PBEsol run on TaC on nitride planes Al·Al·Al·Al·Al·Al·Al·Al·Al·Al on GaN at +0% strain, In in channel plane 4 (remark: planes in order from the GaN) finished: 2DEG density = 15.7 10¹²/cm², mean barrier height ⟨Φ_B⟩ = 2.03 eV, minimum nitride-plane buckling = 0.57 Å, electron gas depth = 7.70 Å, subband splitting energy = 0.996 eV
LDA run on NbN on a seven-monolayer aluminum nitride film on GaN strained by −2.4%, with indium in channel plane 2 (remark: planes in order from the GaN) finished: 2DEG density = 15.9 10¹²/cm², mean barrier height ⟨Φ_B⟩ = 1.95 eV, minimum nitride-plane buckling = 0.59 Å, electron gas depth = 3.49 Å, subband splitting energy = 1.09 eV